r2SCAN+U predicts that BaV(SO$_4$)$_2$ (No. 148) has a mean spins with what they induce (V) of 3 μB.
r2SCAN+U gives NaCo(CO3)(PO4) (P21) a mean spins with what they induce (Co) of 1 μB.
DFT (r2SCAN) predicts that alpha-MnSe (No. 225) has a mean spins with what they induce (Mn) of 4.8 μB.
r2SCAN+U+rVV10 predicts that RbCaVBr$_6$ (No. 149) has a mean spins with what they induce (V) of 2 μB.
r2SCAN+U gives LiMn(HPO$_4$)$_2$ (No. 18) a mean spins with what they induce (Mn) of 4 μB.
DFT (r2SCAN) gives V2CrGa (P4/mmm) (remark: The state that began with all its spins parallel has lost its moments, and lies 36 meV per spin above this order in r2SCAN, which is far less than parallel spins do in the model. So its spins don't follow the model, and none of these values can be relied on) a mean spins with what they induce (V) of 1.81 μB and a mean spins with what they induce (Cr) of 1.51 μB.
r2SCAN+rVV10 predicts that Ag$_2$MnSnTe$_4$ (No. 121) has a mean spins with what they induce (Mn) of 5 μB.
r2SCAN+U predicts that LaCoB$_5$O$_{10}$ (No. 14) has a mean spins with what they induce (Co) of 3 μB.
r2SCAN+U+rVV10 gives Rb$_2$FeI$_4$ (No. 4) a mean spins with what they induce (Fe) of 4 μB.
DFT (r2SCAN) predicts that orthorhombic CuMgO2 (Cmme, orthorhombic) has a mean spins with what they induce (Cu) of 0.75 μB.
DFT (r2SCAN) gives TlMn$_3$I$_8$ (No. 166) a mean spins with what they induce (Mn) of 4.87 μB.
r2SCAN+rVV10 gives Ag(AsF$_6$)$_2$ (No. 2) a mean spins with what they induce (Ag) of 1 μB.